r²SCAN run on Hg2Zn33IrTe36 (Pmm2) finished: magnetic moment per atom = 0.0 Bohr magnetons per atom
r2SCAN+rVV10 run on KAuNpTe3 (Cmcm) finished: highest spin moment in any atom-centred sphere = 3.36 Bohr magnetons
GGA-PBEsol run on Fe7Al2 (P-3m1), +3.6% biaxial strain in the (0001) plane, other dimensions held (remark: without LO-TO splitting) finished: highest-frequency Γ mode without LO–TO splitting = 345 cm-1
r²SCAN run on NbVAl (Pnma) finished: formation energy from the elements = -0.2 eV atom⁻¹
GGA-PBEsol run on Nb₅Te (No. 65) finished: formation energy from the elements = -0.1 eV atom⁻¹
r²SCAN run on Hf₄PdGa (No. 97) finished: number of 4p electrons per gallium atom in filled states = 2.6, centre of gravity of the occupied Ga 4p states with respect to the Fermi energy = -2.75 eV
HSE06+D3(BJ) run on C₃H₃IN₂O₃ (No. 11), 3 GPa finished: calculated Eg (direct) = 3.466 eV
r2SCAN+SOC run on NdTe₃ (No. 63) finished: magnetic moment per atom = 0.8 Bohr magnetons per atom
r²SCAN run on FeIr₃ (No. 123) finished: formation energy from the elements = -0.1 eV atom⁻¹
r2SCAN+U run on BaMnB2O5 (P21/c), (11-1) surface, ending in half a plane of Ba over O finished: calculated band gap at the surface = 2.52 eV
r²SCAN run on Y₄CoNi₃ (No. 25) finished: magnetic moment per atom = 0.0 Bohr magnetons per atom
rVV10 run on V₄Te₇Se (No. 156) finished: magnetic moment per atom = 0.4 Bohr magnetons per atom